compound & symmetry & theory & result \\
\hline
intermetallic Zr$_4$PdZn & P4/mmm & r²SCAN & reflectance at 450 nm 62 %; reflectance at 550 nm 60 %; reflectance at 633 nm 59 %; reflectance at 650 nm 60 % \\
intermetallic Ba$_8$PdPt$_3$ & R$\bar{3}$m & r2SCAN+rVV10 & reflectance at 450 nm 24 %; reflectance at 550 nm 42 %; reflectance at 633 nm 40 %; reflectance at 650 nm 42 % \\
Au$_4$AlGe (gold aluminum germanide) & C2/c & r²SCAN & reflectance at 450 nm 69 %; reflectance at 550 nm 71 %; reflectance at 633 nm 74 %; reflectance at 650 nm 74 % \\
dichromium boride & C2/m & r²SCAN & reflectance at 450 nm 59 %; reflectance at 550 nm 59 %; reflectance at 633 nm 59 %; reflectance at 650 nm 59 % \\
intermetallic BaPt$_5$Au$_7$ & Imm2 & r²SCAN & reflectance at 450 nm 48 %; reflectance at 550 nm 53 %; reflectance at 633 nm 58 %; reflectance at 650 nm 58 % \\
intermetallic LaHfRh$_2$ & P4/mmm & r²SCAN & reflectance at 450 nm 43 %; reflectance at 550 nm 53 %; reflectance at 633 nm 56 %; reflectance at 650 nm 57 % \\
Cu$_2$PdTe$_4$ (copper palladium telluride) & Imma & r²SCAN & reflectance at 450 nm 56 %; reflectance at 550 nm 62 %; reflectance at 633 nm 58 %; reflectance at 650 nm 59 % \\
NiInZrTe$_3$ (nickel indium zirconium telluride) & P2$_1$/m & r2SCAN+rVV10 & reflectance at 450 nm 43 %; reflectance at 550 nm 43 %; reflectance at 633 nm 43 %; reflectance at 650 nm 43 % \\
intermetallic Y$_3$MgAu$_3$In$_2$ & Amm2 & r²SCAN & reflectance at 450 nm 51 %; reflectance at 550 nm 54 %; reflectance at 633 nm 59 %; reflectance at 650 nm 60 % \\
HfTi$_2$C$_3$ (hafnium titanium carbide) & P$\bar{3}$m1 & r²SCAN & reflectance at 450 nm 42 %; reflectance at 550 nm 44 %; reflectance at 633 nm 46 %; reflectance at 650 nm 46 % \\
intermetallic Zr$_2$Ti$_5$Co$_2$Rh & P4/mbm & r²SCAN & reflectance at 450 nm 54 %; reflectance at 550 nm 57 %; reflectance at 633 nm 57 %; reflectance at 650 nm 58 % \\
intermetallic LaAg$_2$Ga$_2$ & P4/nmm & r²SCAN & reflectance at 450 nm 47 %; reflectance at 550 nm 56 %; reflectance at 633 nm 62 %; reflectance at 650 nm 63 % \\
intermetallic YZn$_3$Ga$_2$ & C2/m & r²SCAN & reflectance at 450 nm 59 %; reflectance at 550 nm 58 %; reflectance at 633 nm 59 %; reflectance at 650 nm 59 % \\
intermetallic Pd$_6$Ag$_5$Bi & Immm & r²SCAN & reflectance at 450 nm 54 %; reflectance at 550 nm 60 %; reflectance at 633 nm 63 %; reflectance at 650 nm 63 % \\
HgCd$_4$Po$_5$ & R3m & r2SCAN+rVV10 & reflectance at 450 nm 31 %; reflectance at 550 nm 38 %; reflectance at 633 nm 39 %; reflectance at 650 nm 38 % \\
Y$_2$PSe & I4$_1$/amd & r²SCAN & reflectance at 450 nm 22 %; reflectance at 550 nm 17 %; reflectance at 633 nm 6 %; reflectance at 650 nm 6 % \\
intermetallic Y$_2$Au$_3$Ga$_6$ & P$\bar{6}$2m & r²SCAN & reflectance at 450 nm 60 %; reflectance at 550 nm 50 %; reflectance at 633 nm 52 %; reflectance at 650 nm 52 % \\
LaCuZnGe$_2$ (lanthanum copper zinc germanide) & I$\bar{4}$m2 & r²SCAN & reflectance at 450 nm 55 %; reflectance at 550 nm 52 %; reflectance at 633 nm 52 %; reflectance at 650 nm 52 % \\
intermetallic NiRhCuAl & F$\bar{4}$3m & r²SCAN & reflectance at 450 nm 54 %; reflectance at 550 nm 54 %; reflectance at 633 nm 57 %; reflectance at 650 nm 58 % \\
TaNi6Al & P4/mmm & r²SCAN & reflectance at 450 nm 59 %; reflectance at 550 nm 62 %; reflectance at 633 nm 68 %; reflectance at 650 nm 68 % \\
SrAg2Ga2 & I4/mmm & r²SCAN & reflectivity at the dip 62 % \\
ErIrSi & Pnma & r²SCAN & reflectance at 450 nm 42 %; reflectance at 550 nm 41 %; reflectance at 633 nm 41 %; reflectance at 650 nm 42 % \\
intermetallic Y$_2$Ni$_2$In & Cmmm & r²SCAN & reflectance at 450 nm 49 %; reflectance at 550 nm 52 %; reflectance at 633 nm 56 %; reflectance at 650 nm 57 % \\
intermetallic CaNiIn & Pnma & r²SCAN & reflectance at 450 nm 49 %; reflectance at 550 nm 52 %; reflectance at 633 nm 53 %; reflectance at 650 nm 53 % \\
intermetallic Zr$_2$Zn$_2$InGa & P$\bar{6}$m2 & r²SCAN & reflectance at 450 nm 44 %; reflectance at 550 nm 46 %; reflectance at 633 nm 50 %; reflectance at 650 nm 51 % \\
Ni$_6$Si$_2$P & P$\bar{6}$2m & r²SCAN & reflectance at 450 nm 51 %; reflectance at 550 nm 55 %; reflectance at 633 nm 59 %; reflectance at 650 nm 60 % \\
Hf$_4$SiTe$_5$ & C2/m & r2SCAN+rVV10 & reflectance at 450 nm 35 %; reflectance at 550 nm 43 %; reflectance at 633 nm 45 %; reflectance at 650 nm 45 % \\
1T-Nb$_2$CS$_2$ & - & r2SCAN+rVV10 & reflectance at 450 nm 39 %; reflectance at 550 nm 35 %; reflectance at 633 nm 30 %; reflectance at 650 nm 30 % \\
intermetallic Ca$_2$PtSn$_3$ & Cm & r²SCAN & reflectance at 450 nm 54 %; reflectance at 550 nm 54 %; reflectance at 633 nm 55 %; reflectance at 650 nm 54 % \\
AgBiTe2 & R-3m & r2SCAN+rVV10 & reflectance at 450 nm 77 %; reflectance at 550 nm 75 %; reflectance at 633 nm 73 %; reflectance at 650 nm 73 % \\
Y$_2$RuInC (yttrium ruthenium indium carbide) & P4/mmm & r²SCAN & reflectance at 450 nm 57 %; reflectance at 550 nm 50 %; reflectance at 633 nm 50 %; reflectance at 650 nm 50 % \\
calcium ferrate(IV) & Imma & r2SCAN+U & reflectance at 450 nm 31 %; reflectance at 550 nm 27 %; reflectance at 633 nm 22 %; reflectance at 650 nm 22 % \\